Q: What does r²SCAN+U give for Ni2Ge3O8 (C2/m, no. 12)?
A: The single-crystal elastic constant C11 is 229 GPa, the single-crystal elastic constant C12 is 88.7 GPa, the single-crystal elastic constant C13 is 92.0 GPa, the single-crystal elastic constant C22 is 401 GPa, the single-crystal elastic constant C23 is 139 GPa and the single-crystal elastic constant C33 is 341 GPa.

Q: What does DFT (r2SCAN) give for NbZn2Al intermetallic (P4/mmm, no. 123)?
A: The bulk elastic modulus is 137 GPa.

Q: What does DFT (r2SCAN) give for Li5Ni2Co3O10 (P-1) (remark: the magnetic order is undecided)?
A: The maximum on-site magnetic moment is 0.91 μ_B, the magnetisation μ0M is 0.00 T and the energy of the lowest non-ferromagnetic order relative to the ferromagnetic state is -1 meV per magnetic atom.

Task: estimate the DFT (r2SCAN) result for Ag3Zn7Ga2 intermetallic (P2/m, no. 10).
Answer: plasma frequency 6.45 eV, square root of the mean-square Fermi velocity 10.2 ×10⁵ m/s, λ × ρ0 12.9 ×10⁻¹⁶ Ω m², minimum plasma energy ħω_p 6.15 eV, largest principal value of ωp 6.96 eV and resistivity–mean free path product along the best axis 10.9 ×10⁻¹⁶ Ω m²

Q: What does hybrid DFT (HSE06) give for Fr2GeP2 (Ibam, no. 72)?
A: The calculated lowest direct bandgap is 2.19 eV, the calculated band gap with SOC is 1.75 eV and the calculated smallest direct gap including spin–orbit coupling (SOC) is 2.18 eV.

Task: estimate the DFT (r2SCAN) result for Sc4Pt2CuZn intermetallic (R-3m, no. 166).
Answer: imaginary part of the dielectric constant due to interband transitions at 3 eV 6.0 and imaginary part of the dielectric constant due to interband transitions at 5 eV 12

Q: What does r²SCAN+D3(BJ)-ATM give for a RbSnCl2I(110) slab (P21/m, no. 11) (9.2 Å thick film)?
A: The surface ionization energy is 6.36 eV.

Task: estimate the DFT (r2SCAN) result for MoNi4Pt4 intermetallic (I4/mmm, no. 139).
Answer: magnetisation μ0M 0.26 T and spin polarization P at the Fermi energy -30 %

Q: What does DFT (PBEsol) give for Al2SiO5 (Pnnm) (+5.4% shear strain between [100] and [001])?
A: The directionally averaged hole effective mass (harmonic mean) is 3.189 m₀, the total energy per atom referenced to zero strain is 7.617 meV atom⁻¹ and the τ is 4.185 GPa.

Task: estimate the DFT (r2SCAN) result for BaSnTeO6 (P312) (at 600 K).
Answer: κL ∥ a (within one 100 nm grain) 3.3 W m-1 K-1, b-axis κph within one 100 nm crystallite 3.3 W m-1 K-1 and lattice thermal conductivity along the c axis within a single 100 nm grain 1.5 W m-1 K-1

Task: estimate the r²SCAN+rVV10 result for C4H9NO3 (P212121, no. 19).
Answer: nitrogen 2p occupation number per atom 3.9 and centroid of the occupied N 2p PDOS (E_VBM = 0) -6.92 eV

Task: estimate the r²SCAN+rVV10 with HSE06 band edges result for the As(0001)–1L-PdS2 interface (remark: this method failed a lab check: a barrier's change between two contacts, against spectra).
Answer: electron injection barrier 0.513 eV and hole injection barrier 1.72 eV

Task: estimate the r²SCAN+D3(BJ) result for Cl substituting for S (site 3 of 4) in Pt4S4Se3Te (Pm) (1 in 8).
Answer: substitution energy 0.42 eV

Task: estimate the DFT (r2SCAN) result for Zr2ON2 (Cm).
Answer: energy separation between the two highest valence bands 0.04 eV

Q: What does DFT (r2SCAN) give for the titanium rhodium palladium germanide TiRhPdGe (I-4m2, no. 119)?
A: The ⟨q_Bader⟩(Ti) is 1.47 e, the ⟨q_Bader⟩(Rh) is -0.68 e, the ⟨q_Bader⟩(Pd) is -0.58 e and the ⟨q_Bader⟩(Ge) is -0.21 e.

Task: estimate the DFT (r2SCAN) result for NbAuZn (P4/nmm).
Answer: formation energy per atom -0.14 eV/atom

Task: estimate the DFT (r2SCAN) result for the barium indium oxide BaIn2O4 (Pnma, no. 62).
Answer: average second-order on-site IFC of Ba atoms 141 N/m, average second-order on-site IFC of In atoms 230 N/m and average second-order on-site IFC of O atoms 145 N/m

Task: estimate the r²SCAN+rVV10 result for the cesium lanthanum yttrium sulfide Cs4La3YS8 (R-3m, no. 166).
Answer: effective mass of holes in the a–b plane 1.2 m₀ and hole mass parallel to the c-axis 2.7 m₀

Q: What does r²SCAN+rVV10 with HSE06 band edges give for a Zn-on-Mg antisite in magnesium zinc selenide MgZnSe2 (P-4m2, no. 115) (in the growth limit that most favours this defect)?
A: The formation energy with the Fermi level at midgap is -0.04 eV.

Task: estimate the DFT (r2SCAN) result for the strontium cadmium oxide Sr3Cd2O5 (R-3m, no. 166).
Answer: magnetic moment 0.00 μB per atom

Q: What does r²SCAN for the defects, against the other code's G0W0 band edges give for cadmium pyrophosphate (C2/c, no. 15)?
A: The p-type pinning energy E_pin(p) − E_VBM(G₀W₀) is 1.67 eV and the depth of the n-type pinning level below the G₀W₀ quasiparticle CBM is 0.47 eV.

Q: What does r²SCAN+rVV10 give for the rubidium cobalt selenide Rb2CoSe2 (Ibam, no. 72) (at T = 300 K)?
A: The wavenumber below which vibrational modes carry 50% of the heat current is 33 cm^-1 and the wavenumber below which vibrational modes carry 90% of the heat current is 81 cm^-1.

Q: What does DFT (r2SCAN) give for HfZr2NiRh2In3 (Amm2, no. 38)?
A: The σ_abs/V for a small spherical nanoparticle in water at λ = 400–700 nm is 11 μm²/μm³ and the σ_abs/V for a small spherical nanoparticle in water at λ = 700–1350 nm is 4.0 μm²/μm³.

Q: What does r²SCAN+rVV10 give for the lanthanum aluminum selenide La5Al2Se2 (Cmce, no. 64)?
A: The principal EFG component Vzz at the Al site is -0.71 ×10²¹ V/m², the (Vxx − Vyy)/Vzz at the Al site is 0.37, the magnitude of the Al quadrupole coupling constant is 2.51 MHz, the highest NQR transition frequency for Al is 0.733 MHz, the principal EFG component Vzz at the Se site is 2.67 ×10²¹ V/m² and the (Vxx − Vyy)/Vzz at the Se site is 0.83.